Crystal; Symmetry; System; Theory; Remark; Result; expt.
Si2GeN4; P21/m; -; GGA-PBE; -; "mean clamped-ion dielectric constant 4.563; direction-averaged n(0) 2.136"; -
NbTaK2O6; Fm-3m; 5 GPa; GGA-PBEsol; -; "mean clamped-ion dielectric constant 5.811; direction-averaged n(0) 2.411; optical birefringence (extraordinary minus ordinary) 0.000"; KTa0.5Nb0.5O3 (alloy): refractive index 2.275 (film, at 488 nm)
Sr4Te3S; Pm-3m; -; GGA-PBEsol; -; "mean clamped-ion dielectric constant 5.936; direction-averaged n(0) 2.436; optical birefringence (extraordinary minus ordinary) 0.000"; -
cubic perovskite BZO; -; -; DFT-LDA; -; mean clamped-ion dielectric constant 4.930; electronic permittivity 4
TlBr; F-43m; on the lattice of TlCl; GGA-PBE; -; "mean clamped-ion dielectric constant 3.418; direction-averaged n(0) 1.849; optical birefringence (extraordinary minus ordinary) 0.000"; unstrained TlBr (Pm-3m): electronic permittivity 5.4 (table mostly at 300 K), refractive index 2.302 (extrapolated to infinite wavelength)
B3P2N; Imm2; -; GGA-PBEsol; doubtful; "mean clamped-ion dielectric constant 8.696; direction-averaged n(0) 2.949"; -
Na3CsCl4; Pm-3m; -; DFT-LDA; -; "mean clamped-ion dielectric constant 2.642; direction-averaged n(0) 1.625; optical birefringence (extraordinary minus ordinary) 0.000"; -
SrTiO3; Amm2; at 3 GPa; GGA-PBEsol; -; "mean clamped-ion dielectric constant 6.328; direction-averaged n(0) 2.516"; SrTiO3 (Pm-3m) at ambient pressure: electronic permittivity 6.1 (from refractive index squared), refractive index 2.49 (average index, visible)
MgGeTi2O6; R3; -; GGA-PBEsol; -; mean clamped-ion dielectric constant 7.314; -
NaK3I4; Pm-3m; -; GGA-PBEsol; -; "mean clamped-ion dielectric constant 3.076; direction-averaged n(0) 1.754; optical birefringence (extraordinary minus ordinary) 0.000"; -
rock salt calcium sulphide; Fm-3m; 2 GPa; DFT-LDA; -; "mean clamped-ion dielectric constant 5.490; direction-averaged n(0) 2.343; optical birefringence (extraordinary minus ordinary) 0.000"; -
Li3CsF4; Pm-3m; -; GGA-PBEsol; -; "mean clamped-ion dielectric constant 2.198; direction-averaged n(0) 1.483; optical birefringence (extraordinary minus ordinary) 0.000"; -
B4PN3; P-43m; -; GGA-PBEsol; -; "mean clamped-ion dielectric constant 6.170; Tr(κL)/3 at 300 K 139.4 W/(m K); isotopically pure lattice thermal conductivity κ_pure at 300 K, averaged over x, y and z 156.4 W/(m K); direction-averaged n(0) 2.484; optical birefringence (extraordinary minus ordinary) 0.000"; -